DFT results

crystal  symmetry  case  functional  result
In3Pt  Pnma  -  r2SCAN  distance between the nearest platinum and indium atoms 2.79 Å
Pd5Si2F2  P1  -  r2SCAN  E_f -1.1 eV per atom
CeCaRb2Se4  P2/m  -  r2SCAN+rVV10 shifted to the HSE06 gap  n∞ 2.27; high-frequency dielectric constant 5.16; index of refraction at 589 nm 2.61; static electronic birefringence 0.212; 589 nm birefringence 0.433; absorption threshold for vertical transitions at α = 1 μm⁻¹ 2.17 eV
Ca2ZnOsO6  P21/c  -  r2SCAN  osmium site moment 0.90 μ_B
Ba7Zr(BO3)6  R-3  O vacancy, site 18f at 0.04 0.87 0.17  r2SCAN with HSE06 band edges  charge-state transition level (-1/-2) referenced to the VBM 5.58 eV; charge-state transition level (-1/-2) under the CBM 0.16 eV
F-43m AlP(110) on Pnnm RuAs2(001), fit 3  -  -  r2SCAN+rVV10  work of separation per unit area 1.72 J/m2; shortest interatomic distance across the interface 2.30 Å; dipole-induced potential shift at the interface 0.370 eV
CaLiTeI  R3m  -  PET-OMat-S+D3(BJ) (machine-learned potential)  elastic stiffness constant C44 2.39 GPa; Poisson's ratio (Voigt–Reuss–Hill average) 0.416; longitudinal acoustic velocity (polycrystalline average) 2.550 km s⁻¹; vt (polycrystal) 0.969 km s⁻¹; Debye temperature ΘD from the average sound velocity 97.25 K
ZrPdTe2  P3m1  -  r2SCAN+rVV10  Vzz(Zr) 3.01 ×10²¹ V/m²; ηQ(Zr) 0.00; magnitude of CQ(Zr) 12.8 MHz; frequency of the uppermost Zr NQR line 3.85 MHz
ordered CaS0.5Se0.5  R-3m  (0001) biaxial strain, ε = -1.5%  r2SCANh  theoretical minimum direct energy gap 3.923 eV
PdW4V5  P4/mmm  -  r2SCAN+SOC  μ_orb of Pd (spins ∥ c) 0.009 μ_B; Pd orbital moment for magnetization along the a axis 0.006 μ_B
Cr4AlPdS8  I-4m2  T/K = 600  r2SCAN  κph 4.3 W/(m K); κ_lat without phonon-isotope scattering 4.3 W/(m K); phonon thermal conductivity for a grain size of 100 nm 2.7 W/(m K); phononic thermal diffusivity 1.9 mm²/s; isochoric heat capacity per unit volume 2.25 MJ/(m³ K); Cv-weighted anharmonic phonon linewidth as % of frequency 1.6
ZnTiLa2As2O2  P-4m2  -  r2SCAN  Zn 3d PDOS per atom integrated over occupied states 10; zinc 3d band centre (filled states only, Fermi level at zero) -8.30 eV; As 4s PDOS per atom integrated over occupied states 1.6; arsenic 4s band centre (filled states only, Fermi level at zero) -11.88 eV; As 4p PDOS per atom integrated over occupied states 4.1; arsenic 4p band centre (filled states only, Fermi level at zero) -3.61 eV
Pb2Si2CGe3  Cmm2  -  SCAN  density of states N(E) averaged over approximately EF ± 0.2 eV 0.342 states/eV per atom
P42/nmc ZrO2(001) on P63/mmc LaSeF(10-10)  -  -  r2SCAN+rVV10 with HSE06 band edges  VBO (ZrO2 − LaSeF) -2.41 eV; CBO (ZrO2 − LaSeF) 0.836 eV
ordered ZnSn0.5Ge0.5P0.5As1.5  P1  -  HSE06  theoretical E_gap 1.1 eV
Fe3O4  Cmcm  -  r2SCAN+U, by a search for non-collinear orders  net magnetic moment (non-collinear calculation) 0.00 μB per formula unit
Y6PtGe2Se3  C2/m  -  r2SCAN+rVV10  theoretical band gap in the presence of spin-orbit coupling 0.00 eV
Nb4Co4Si3Ge  P-43m  -  revTPSS  theoretical E_gap 0.9 eV
PbCs2Br3F  Immm  -  r2SCAN+rVV10  distance between the nearest lead and fluorine atoms 2.37 Å; distance between the nearest lead and bromine atoms 2.95 Å; distance between the nearest cesium and bromine atoms 3.56 Å
Ag2SrSi2  I4/mmm  -  r2SCAN  strontium phonon band centre 121 1/cm; silver phonon band centre 93 1/cm; silicon phonon band centre 254 1/cm
ordered Hf0.5Ti0.5NbSe4  C2/m  -  rev-vdW-DF2  density of states N(E) averaged over approximately EF ± 0.4 eV 0.519 states/eV per atom
Mo4Nb5  I4/mmm  -  r2SCAN  ε2^inter(0.5 eV) 70; ε2^inter(0.75 eV) 58; ε2^inter(1 eV) 43; ε2^inter(1.25 eV) 31; ε2^inter(1.5 eV) 27; ε2^inter(2 eV) 25
GaH2P3O10·2H2O  P2/c  negative charge carriers (e⁻)  HSE06+SOC  thermopower S with 1e+18 carriers/cm³ at 600 K -496 μV/K; thermopower S with 1e+19 carriers/cm³ at 600 K -300 μV/K; thermopower S with 1e+20 carriers/cm³ at 600 K -126 μV/K
hexagonal NbAu2(10-10)/kagome CoSn(0001) interface  -  -  r2SCAN+rVV10  work of separation per unit area 4.78 J/m2; shortest interatomic distance across the interface 2.30 Å; work function difference (NbAu2 minus CoSn) -0.50 eV